L12 YTl3 by r²SCAN → volume of the unit cell (Z = 1) 106.0 Å³
tetragonal HfGeO4 (space group No. 141) by HSE06 → volume of the unit cell 278.6 Å³, number of atoms in the cell 24
trigonal SnSSe (space group No. 156) by PBE+D3(BJ) → volume of the unit cell (6 atoms) 143.8 Å³
KPbBiTeO6 (space group P21) by r2SCANh → volume of the unit cell (20 atoms) 299.6 Å³
monoclinic BaBiO3 (space group No. 12) by GGA-PBEsol → volume of the unit cell 328.3 Å³, number of atoms in the cell 20
tetragonal Cs2InBr5 (space group No. 123) by PBEsol+D3 → volume of the unit cell 310.1 Å³, number of formula units Z 1, volume per atom 38.76 Å³
monoclinic Tl2Te3 (space group No. 15) by HSEsol → volume of the unit cell (Z = 4) 647.4 Å³
LaTiClF6 (space group P4/nmm) by r²SCAN → volume of the unit cell 283.3 Å³, number of formula units Z 2
hexagonal Y4InAl (space group No. 187) by LDA → volume of the unit cell 153.4 Å³, number of atoms in the cell 6
Rh2O3(II)-type Al2O3 by GGA-PBE → volume of the unit cell 171.4 Å³, number of atoms in the cell 20, volume per atom 8.572 Å³
orthorhombic Ga4As3Bi (space group No. 25) by GFN1-xTB (tight binding) → volume of the unit cell 217.3 Å³, number of formula units Z 1
KCaAs (space group P4/nmm) by GGA-PBEsol → volume of the unit cell (6 atoms) 194.3 Å³
Pt12Co2Ni (space group I4/m) by GGA-PBEsol → volume of the unit cell 427.4 Å³, number of atoms in the cell 30, volume per atom 14.25 Å³
triclinic K5(NO2)(OH)4 (space group No. 1) by HSE06+D3 → volume of the unit cell 234.7 Å³, number of formula units Z 1
rhombohedral Mn2Cu4InAl (space group No. 166) by r²SCAN → volume of the unit cell (hexagonal axes) 331.2 Å³, number of formula units Z 3
Mg4Zn3O7 (space group R-3m) by SevenNet-l3i5 (machine-learned potential) → volume of the unit cell (hexagonal axes) 415.1 Å³, number of atoms in the cell 42